cubic Fe7Rh [Im-3m, No. 229] was studied in r2SCAN meta-GGA, where its total magnetic moment equals 20.06 μB per formula unit.
Sr3Re2FeO9 [P63mc] was studied in r2SCAN meta-GGA (remark: another spin order may be lower), where its total magnetic moment equals 4.02 μB per formula unit.
cubic NbIrTiAl [F-43m, No. 216] was studied in r2SCAN+SOC (remark: not the ground state), where its total magnetic moment equals 2.91 μB per formula unit.
Within HSEsol, monoclinic Pb7ZnSn8Te16 [Cm, No. 8] is found to have a total magnetic moment of 0.00 μB per formula unit.
monoclinic ZrSeS2 [P21/m, No. 11] was studied in HSE06+D3, where its total magnetic moment equals 0.00 μB per formula unit.
Within r2SCAN meta-GGA, Pt4PdCo7 [P-1] (remark: another spin order may be lower) is found to have a total magnetic moment of 15.33 μB per formula unit.
Within r2SCANh, Y2ZnS4 thiospinel is found to have a total magnetic moment of 0.00 μB per formula unit.
Within r2SCAN meta-GGA, orthorhombic Ag2Au3Sc5O10 [Cmcm, No. 63] is found to have a total magnetic moment of 0.00 μB per formula unit.
tetragonal K2CaSnO4 [I-4, No. 82] was studied in HSE06 hybrid DFT, where its total magnetic moment equals 0.00 μB per formula unit.
orthorhombic Ti2FeCoNi2GaAl [Pmm2, No. 25] was studied in DFT (PBEsol), where its total magnetic moment equals 0.45 μB per formula unit.
Within DFT (PBEsol), K2Co(CO3)2 [C2/m] is found to have a total magnetic moment of 0.00 μB per formula unit.
Within r2SCAN meta-GGA, Al4As3N [P-43m] is found to have a total magnetic moment of 0.00 μB per formula unit.
Within DFT (PBEsol), tetragonal CsCo2Se2 [I4/mmm, No. 139] (remark: the magnetic order is undecided) is found to have a total magnetic moment of 1.70 μB per formula unit.
monoclinic InVS2Se2 [Cm, No. 8] was studied in PBE+D3(BJ) (remark: another spin order may be lower), where its total magnetic moment equals 2.00 μB per formula unit.
monoclinic Co7Ge [C2/m, No. 12] was studied in r2SCAN meta-GGA, where its total magnetic moment equals 12.79 μB per formula unit.
Within HSE06 hybrid DFT, C15 TaCo2 [Fd-3m] is found to have a total magnetic moment of 5.05 μB per formula unit.